DFT results

| crystal | space group | method | result |
|---|---|---|---|
| SnWO5 | I4mm | r2SCAN meta-GGA | unit cell volume 260.8 Å³; number of atoms in the cell 14; volume per atom 18.63 Å³ |
| Ba2N (dibarium nitride) | P4/nmm | PBEsol+D3(BJ) | unit cell volume 240.1 Å³; number of formula units Z 2 |
| VMnOF3 | Amm2 | r2SCAN+rVV10 | volume of the unit cell 141.6 Å³; number of atoms in the cell 12; volume per atom 11.80 Å³ |
| InGa2P3 | Cmc21 | PET-OMAD-S (machine-learned potential) | unit cell volume (24 atoms) 521.8 Å³; volume per atom 21.74 Å³ |
| Pd2In3 | P-3m1 | PET-OMATPES (a learned potential that was trained on r2SCAN), at its own relaxed structure and not DFT's | volume of the conventional unit cell 100.3 Å³; number of atoms in the cell 5; volume per atom 20.07 Å³ |
| Co7NiSi16 | Fm-3m | r2SCAN meta-GGA | unit cell volume 1204 Å³; number of atoms in the cell 96; volume per atom 12.54 Å³ |
| Fe3OF5 | P1 | r2SCAN+U | unit cell volume (Z = 2) 212.4 Å³ |
| GaMn12Tm2Ge11 | P6mm | DFT (PBE) | unit cell volume 375.7 Å³; number of atoms in the cell 26 |